First-principles data

LaBi2O4Te [P4/mmm, #123] / r2SCAN meta-GGA / states at the Fermi level per eV per atom of its element (Te 5p) 0.92